Computed values

r2SCAN gives Cu₄Au₄Zn (I4/mmm) an imaginary part of the dielectric constant due to interband transitions at 0.5 eV of 124, an imaginary part of the dielectric constant due to interband transitions at 0.75 eV of 46, an imaginary part of the dielectric constant due to interband transitions at 1 eV of 17, an imaginary part of the dielectric constant due to interband transitions at 1.25 eV of 9.4, an imaginary part of the dielectric constant due to interband transitions at 1.5 eV of 5.8 and an imaginary part of the dielectric constant due to interband transitions at 2 eV of 5.1. r2SCAN gives LaCu₂GeN (Cmcm) an imaginary part of the dielectric constant due to interband transitions at 0.5 eV of 41, an imaginary part of the dielectric constant due to interband transitions at 0.75 eV of 22, an imaginary part of the dielectric constant due to interband transitions at 1 eV of 18, an imaginary part of the dielectric constant due to interband transitions at 1.25 eV of 16, an imaginary part of the dielectric constant due to interband transitions at 1.5 eV of 13 and an imaginary part of the dielectric constant due to interband transitions at 2 eV of 8.1. r2SCAN predicts that Dy2NiAs2 (P63/mmc) has an imaginary part of the dielectric constant due to interband transitions at 0.5 eV of 1.8, an imaginary part of the dielectric constant due to interband transitions at 0.75 eV of 8.1, an imaginary part of the dielectric constant due to interband transitions at 1 eV of 15, an imaginary part of the dielectric constant due to interband transitions at 1.25 eV of 26, an imaginary part of the dielectric constant due to interband transitions at 1.5 eV of 16 and an imaginary part of the dielectric constant due to interband transitions at 2 eV of 9.8. r2SCAN gives LaRuIr₂Ga₄ (R3̄m) an imaginary part of the dielectric constant due to interband transitions at 3 eV of 13 and an imaginary part of the dielectric constant due to interband transitions at 5 eV of 7.5. r2SCAN gives Y₃PtAu₂ (P4/mmm) an imaginary part of the dielectric constant due to interband transitions at 0.5 eV of 60, an imaginary part of the dielectric constant due to interband transitions at 0.75 eV of 30, an imaginary part of the dielectric constant due to interband transitions at 1 eV of 17, an imaginary part of the dielectric constant due to interband transitions at 1.25 eV of 11, an imaginary part of the dielectric constant due to interband transitions at 1.5 eV of 6.7 and an imaginary part of the dielectric constant due to interband transitions at 2 eV of 4.3. r2SCAN gives Ca₄PtCu (C2/c) an imaginary part of the dielectric constant due to interband transitions at 0.5 eV of 80, an imaginary part of the dielectric constant due to interband transitions at 0.75 eV of 55, an imaginary part of the dielectric constant due to interband transitions at 1 eV of 34, an imaginary part of the dielectric constant due to interband transitions at 1.25 eV of 21, an imaginary part of the dielectric constant due to interband transitions at 1.5 eV of 15 and an imaginary part of the dielectric constant due to interband transitions at 2 eV of 7.3. r2SCAN gives MgMn₂AlGe₂ (P4mm) an imaginary part of the dielectric constant due to interband transitions at 3 eV of 15 and an imaginary part of the dielectric constant due to interband transitions at 5 eV of 12. r2SCAN gives Ca3NbPd12 (P4/mmm) an imaginary part of the dielectric constant due to interband transitions at 0.5 eV of 54, an imaginary part of the dielectric constant due to interband transitions at 0.75 eV of 33, an imaginary part of the dielectric constant due to interband transitions at 1 eV of 22, an imaginary part of the dielectric constant due to interband transitions at 1.25 eV of 29, an imaginary part of the dielectric constant due to interband transitions at 1.5 eV of 33 and an imaginary part of the dielectric constant due to interband transitions at 2 eV of 23. r2SCAN gives SrMgIrZn2 (P4/mmm) an imaginary part of the dielectric constant due to interband transitions at 3 eV of 9.8 and an imaginary part of the dielectric constant due to interband transitions at 5 eV of 6.4. r2SCAN gives AgIn3Sn (Fmmm) an imaginary part of the dielectric constant due to interband transitions at 3 eV of 6.3 and an imaginary part of the dielectric constant due to interband transitions at 5 eV of 1.6. r2SCAN predicts that Ba₂Cu₄SnGe₃ (P4̄m2) has an imaginary part of the dielectric constant due to interband transitions at 0.5 eV of 41, an imaginary part of the dielectric constant due to interband transitions at 0.75 eV of 25, an imaginary part of the dielectric constant due to interband transitions at 1 eV of 22, an imaginary part of the dielectric constant due to interband transitions at 1.25 eV of 20, an imaginary part of the dielectric constant due to interband transitions at 1.5 eV of 15 and an imaginary part of the dielectric constant due to interband transitions at 2 eV of 8.6. r2SCAN+rVV10 predicts that LaAtBr (Cmcm) has an imaginary part of the dielectric constant due to interband transitions at 0.5 eV of 0.20, an imaginary part of the dielectric constant due to interband transitions at 0.75 eV of 2.3, an imaginary part of the dielectric constant due to interband transitions at 1 eV of 4.7, an imaginary part of the dielectric constant due to interband transitions at 1.25 eV of 7.1, an imaginary part of the dielectric constant due to interband transitions at 1.5 eV of 2.9 and an imaginary part of the dielectric constant due to interband transitions at 2 eV of 2.1.